DFT results

alpha-AgGaO2 in R-3m by hybrid DFT (HSE06) -> unit-cell volume (hexagonal axes, 12 atoms) 144.4 Å³, volume per atom 12.03 Å³
TlHg2KAs2 in P2_1/m, No. 11 by r2SCAN+rVV10 -> cell volume V 306.0 Å³, number of formula units Z 2